monoclinic ordered TiTa2.5Nb2.5 (C2/m); r²SCAN; E_above_hull: 36 meV per atom; E_coh: 6.75 eV/atom; Fermi-level density of states: 1.42 per eV per atom; Sommerfeld parameter γ from the bare DOS at EF: 20.10 mJ/(mol K²); ρ: 11.33 g cm⁻³; E_form (SOC): 0.027 eV/atom
rhombohedral Sc2NTe (R-3m); r²SCAN; E_above_hull: 268 meV per atom; E_coh: 5.27 eV/atom; Fermi-level density of states: 0.62 per eV per atom; Sommerfeld parameter γ from the bare DOS at EF: 5.88 mJ/(mol K²); ρ: 5.54 g cm⁻³; E_form (SOC): -1.490 eV/atom
rhombohedral Y2Mg15Zn2 (R-3m); r²SCAN; E_above_hull: 94 meV per atom; E_coh: 1.95 eV/atom; Fermi-level density of states: 0.38 per eV per atom; Sommerfeld parameter γ from the bare DOS at EF: 17.1 mJ/(mol K²); ρ: 2.57 g cm⁻³
monoclinic LaRuGa2 (P21/m); r²SCAN; E_above_hull: 27 meV per atom; E_coh: 4.59 eV/atom; Fermi-level density of states: 0.40 per eV per atom; Sommerfeld parameter γ from the bare DOS at EF: 3.72 mJ/(mol K²); ρ: 8.09 g cm⁻³
orthorhombic FeTeSe (Pmn21); r²SCAN; E_above_hull: 111 meV per atom; E_coh: 3.32 eV/atom; Fermi-level density of states: 0.29 per eV per atom; Sommerfeld parameter γ from the bare DOS at EF: 2.07 mJ/(mol K²); ρ: 6.50 g cm⁻³; E_form (SOC): -0.161 eV/atom
monoclinic Ag8ZnGa2 (C2/m); r²SCAN; E_above_hull: 28 meV per atom; E_coh: 2.73 eV/atom; Fermi-level density of states: 0.24 per eV per atom; Sommerfeld parameter γ from the bare DOS at EF: 6.3 mJ/(mol K²); ρ: 9.64 g cm⁻³
orthorhombic Pt3Cu4Zn (Immm); r²SCAN; E_above_hull: 25 meV per atom; E_coh: 4.52 eV/atom; Fermi-level density of states: 0.33 per eV per atom; Sommerfeld parameter γ from the bare DOS at EF: 6.16 mJ/(mol K²); ρ: 14.23 g cm⁻³; E_form (SOC): -0.244 eV/atom
cubic MoZn2 (Fd-3m); r²SCAN; E_above_hull: 49 meV per atom; E_coh: 2.88 eV/atom; Fermi-level density of states: 0.33 per eV per atom; Sommerfeld parameter γ from the bare DOS at EF: 2.31 mJ/(mol K²); ρ: 9.17 g cm⁻³
tetragonal YbCoGeH (P4/nmm); r²SCAN; E_above_hull: 0.0 meV per atom; E_coh: 3.83 eV/atom; Fermi-level density of states: 1.07 per eV per atom; Sommerfeld parameter γ from the bare DOS at EF: 10.12 mJ/(mol K²); ρ: 9.17 g cm⁻³; E_form (SOC): -0.605 eV/atom
tetragonal Sr2CaGa2 (P4/mbm); r²SCAN; E_above_hull: 67 meV per atom; E_coh: 2.64 eV/atom; Fermi-level density of states: 0.89 per eV per atom; Sommerfeld parameter γ from the bare DOS at EF: 10.50 mJ/(mol K²); ρ: 3.60 g cm⁻³
monoclinic Hf2IrGa3 (Cm); r²SCAN; E_above_hull: 84 meV per atom; E_coh: 5.38 eV/atom; Fermi-level density of states: 0.45 per eV per atom; Sommerfeld parameter γ from the bare DOS at EF: 6.42 mJ/(mol K²); ρ: 12.38 g cm⁻³; E_form (SOC): -0.652 eV/atom
orthorhombic Ba3MgGa4 (Pmmn); r²SCAN; E_above_hull: 91 meV per atom; E_coh: 2.79 eV/atom; Fermi-level density of states: 0.37 per eV per atom; Sommerfeld parameter γ from the bare DOS at EF: 7.04 mJ/(mol K²); ρ: 4.77 g cm⁻³
cubic Fe2HfAl (Fm-3m); r²SCAN; E_above_hull: 156 meV per atom; E_coh: 4.99 eV/atom; Fermi-level density of states: 0.90 per eV per atom; Sommerfeld parameter γ from the bare DOS at EF: 8.52 mJ/(mol K²); ρ: 9.16 g cm⁻³; E_form (SOC): -0.178 eV/atom
BaSrSn6 (P-6m2); r²SCAN; E_above_hull: 56 meV per atom; E_coh: 3.36 eV/atom; Fermi-level density of states: 0.37 per eV per atom; Sommerfeld parameter γ from the bare DOS at EF: 7.04 mJ/(mol K²); ρ: 6.26 g cm⁻³; E_form (SOC): -0.432 eV/atom
Fe2Ge (P-3m1); r²SCAN; E_above_hull: 107 meV per atom; E_coh: 4.36 eV/atom; Fermi-level density of states: 0.60 per eV per atom; Sommerfeld parameter γ from the bare DOS at EF: 4.23 mJ/(mol K²); ρ: 8.29 g cm⁻³
orthorhombic ZrFeB4 (Cmmm); r²SCAN; E_above_hull: 0.0 meV per atom; E_coh: 6.49 eV/atom; Fermi-level density of states: 0.20 per eV per atom; Sommerfeld parameter γ from the bare DOS at EF: 2.82 mJ/(mol K²); ρ: 5.98 g cm⁻³
orthorhombic SrAg5Te4 (Immm); r2SCAN+rVV10; E_above_hull: 94 meV per atom; E_coh: 3.16 eV/atom; Fermi-level density of states: 0.47 per eV per atom; Sommerfeld parameter γ from the bare DOS at EF: 11.1 mJ/(mol K²); ρ: 6.88 g cm⁻³; E_form (SOC): -0.372 eV/atom
rhombohedral Nb2MoSe4S2 (R3m); r2SCAN+rVV10; E_above_hull: 53 meV per atom; E_coh: 5.01 eV/atom; Fermi-level density of states: 0.06 per eV per atom; Sommerfeld parameter γ from the bare DOS at EF: 1.17 mJ/(mol K²); ρ: 5.85 g cm⁻³
monoclinic Ni3Pt2 (P21/m); r²SCAN; E_above_hull: 94 meV per atom; E_coh: 5.08 eV/atom; Fermi-level density of states: 0.76 per eV per atom; Sommerfeld parameter γ from the bare DOS at EF: 9.00 mJ/(mol K²); ρ: 14.61 g cm⁻³; E_form (SOC): -0.015 eV/atom
KPu2Br8 (P-1); r2SCAN+U; E_above_hull: 32 meV per atom; Fermi-level density of states: 0.51 per eV per atom; Sommerfeld parameter γ from the bare DOS at EF: 13.3 mJ/(mol K²); ρ: 4.78 g cm⁻³
cubic Tl2PaWO6 (Fm-3m); r²SCAN; E_above_hull: 104 meV per atom; E_coh: 5.90 eV/atom; Fermi-level density of states: 0.39 per eV per atom; Sommerfeld parameter γ from the bare DOS at EF: 9.2 mJ/(mol K²); ρ: 10.4 g cm⁻³; E_form (SOC): -2.314 eV/atom
cubic CoGa4 (Im-3m); r²SCAN; E_above_hull: 69 meV per atom; E_coh: 3.30 eV/atom; Fermi-level density of states: 0.50 per eV per atom; Sommerfeld parameter γ from the bare DOS at EF: 5.90 mJ/(mol K²); ρ: 6.73 g cm⁻³
rhombohedral Gd6BiO12 (R-3); r²SCAN; E_above_hull: 4 meV per atom; E_coh: 6.34 eV/atom; Fermi-level density of states: 0.35 per eV per atom; Sommerfeld parameter γ from the bare DOS at EF: 15.8 mJ/(mol K²); ρ: 8.12 g cm⁻³; E_form (SOC): -3.132 eV/atom
YPdPtZn (R3m); r²SCAN; E_above_hull: 81 meV per atom; E_coh: 4.74 eV/atom; Fermi-level density of states: 0.40 per eV per atom; Sommerfeld parameter γ from the bare DOS at EF: 3.76 mJ/(mol K²); ρ: 10.14 g cm⁻³; E_form (SOC): -0.872 eV/atom
cubic WCrFeAl (F-43m); r²SCAN; E_above_hull: 195 meV per atom; E_coh: 4.88 eV/atom; Fermi-level density of states: 0.48 per eV per atom; Sommerfeld parameter γ from the bare DOS at EF: 4.56 mJ/(mol K²); ρ: 10.16 g cm⁻³; E_form (SOC): 0.055 eV/atom
tetragonal V3FePd12 (P4/mmm); r²SCAN; E_above_hull: 3 meV per atom; E_coh: 4.49 eV/atom; Fermi-level density of states: 0.50 per eV per atom; Sommerfeld parameter γ from the bare DOS at EF: 19.0 mJ/(mol K²); ρ: 10.61 g cm⁻³
hexagonal Lu5Pt3 (P63/mcm); r²SCAN; E_above_hull: 29 meV per atom; E_coh: 5.94 eV/atom; Fermi-level density of states: 0.77 per eV per atom; Sommerfeld parameter γ from the bare DOS at EF: 14.48 mJ/(mol K²); ρ: 13.74 g cm⁻³; E_form (SOC): -1.099 eV/atom
rhombohedral Bi3S4 (R-3m); r2SCAN+rVV10; E_above_hull: 113 meV per atom; E_coh: 3.17 eV/atom; Fermi-level density of states: 0.32 per eV per atom; Sommerfeld parameter γ from the bare DOS at EF: 5.32 mJ/(mol K²); ρ: 6.84 g cm⁻³; E_form (SOC): -0.244 eV/atom
tetragonal Zn12Sn (I4/mmm); r²SCAN; E_above_hull: 79 meV per atom; E_coh: 1.53 eV/atom; Fermi-level density of states: 0.27 per eV per atom; Sommerfeld parameter γ from the bare DOS at EF: 8.2 mJ/(mol K²); ρ: 7.38 g cm⁻³; E_form (SOC): 0.080 eV/atom
monoclinic RbPb(CO3)2 (C2/c); r²SCAN; E_above_hull: 47 meV per atom; E_coh: 5.07 eV/atom; Fermi-level density of states: 0.23 per eV per atom; Sommerfeld parameter γ from the bare DOS at EF: 5.5 mJ/(mol K²); ρ: 4.53 g cm⁻³; E_form (SOC): -1.457 eV/atom
monoclinic Y4CTeSe2 (P2/m); r²SCAN; E_above_hull: 90 meV per atom; E_coh: 5.46 eV/atom; Fermi-level density of states: 0.33 per eV per atom; Sommerfeld parameter γ from the bare DOS at EF: 6.16 mJ/(mol K²); ρ: 5.72 g cm⁻³; E_form (SOC): -1.533 eV/atom
DyMg (Pm-3m); r²SCAN; E_above_hull: 0.0 meV per atom; Fermi-level density of states: 1.28 per eV per atom; Sommerfeld parameter γ from the bare DOS at EF: 6.06 mJ/(mol K²); ρ: 5.70 g cm⁻³